Simulation summary

formula & functional & result \\
\hline
β1-NdMg3 & r2SCAN+rVV10 & unit cell volume 402.1 Å³; number of atoms in the cell 16 \\
B2 HfIr & GGA-PBEsol & unit cell volume (2 atoms) 34.26 Å³; volume per atom 17.13 Å³ \\